Compound, Symmetry, Method, Result
Y2Pd5Au5, "C2/m, monoclinic", r2SCAN, Y 4d contribution to N(EF) in states per eV per Y atom 0.32; Pd 4d contribution to N(EF) in states per eV per Pd atom 0.18; Au 5d contribution to N(EF) in states per eV per Au atom 0.061
YPdAg, Cmcm, r2SCAN, width of the photon-energy range with hyperbolic dispersion 0.00 eV; avg. Im ε_inter for λ from 800 to 2500 nm 40
TaV2O6, "P1, triclinic", r²SCAN+U, energy above the hull (EAH) 87 meV per atom; ρ 6.12 g cm⁻³; DFT+SOC formation energy -2.705 eV per atom
LaGa0.75Sc0.25O3/K0.5Na0.5TaO3 on SrTiO3(001), -, a dielectric-dependent hybrid with spin–orbit coupling, valence band offset Ev(LaGa0.75Sc0.25O3) − Ev(K0.5Na0.5TaO3) 0.121 eV; calculated Eg(LaGa0.75Sc0.25O3) 6.551 eV; calculated Eg(K0.5Na0.5TaO3) 4.009 eV